| formula | space group | case | theory | result |
|---|---|---|---|---|
| Pb2GeSn | Pmm2 | - | HSE | min. optical phonon freq. at Γ (imag. as negative) 16.74 1/cm |
| TlAgPdF6 | P42nm | - | r²SCAN | cell volume per atom 17 Å^3/atom |
| orthorhombic F₆FeLi₃ | Pna2₁ | - | r²SCAN+U | B/G 1.88; compressional wave velocity 5.77 km/s; shear wave velocity 3.22 km/s; Debye-averaged speed of sound 3.59 km/s; Debye temperature (ΘD) 495 K; amorphous limit of the lattice thermal conductivity 1.5 W/(m·K) |
| KBaPb4 | F-43m | - | r²SCAN | formation energy from the elements -0.4 eV/atom |
| monoclinic Ca₄Nb₂O₉ | P2₁/c | point defect Li_Ca, at (0.38, 0.02, 0.07), Wyckoff 4e, for the growth condition that minimizes the defect's E_f | r²SCAN with HSE06 band edges | midgap formation energy 0.18 eV |
| CuTe(001) (Pmmn)/PdAs₂(110) (Pa3̄) | - | - | r²SCAN+rVV10 | interface separation energy 0.447 J/m2; shortest distance across the interface 2.67 Å; work function of CuTe minus that of PdAs₂ -0.104 eV |
| SiO₂(101̄0) (P3₂21)/SrTa₂O₆(100) (Pnma) | - | - | r²SCAN+rVV10 | shortest distance across the interface 1.62 Å |
| hexagonal Cu₆SnZn | P6̄m2 | - | r²SCAN | C_abs/V of a small sphere in water (400–700 nm) 25 μm²/μm³; C_abs/V of a small sphere in water (700–1350 nm) 1.6 μm²/μm³ |